{"compound": "TiO2 glass", "system": "silicon replacing titanium, averaged over sites, EF = E_VBM, μ_Si from elemental Si and μ_Ti from ω-phase Ti", "method": "r²SCAN", "remark": "the same calculation in HSE06 failed its lab check; a learned potential made the glass", "ΔEf (charge state +1) [eV]": 1.25, "ΔEf (charge state 0) [eV]": 1.54, "ΔEf (charge state -1) [eV]": 4.44, "ΔEf (charge state -2) [eV]": 7.48}
{"compound": "amorphous Si2N2O", "system": "interstitial O, mean over sites, Fermi level at the valence band's top, against O2 molecules", "method": "HSE06", "remark": "this method failed its lab check in oxides; a learned potential made the glass; the carrier often lies away from the defect", "ΔEf (charge state +1) [eV]": -1.21}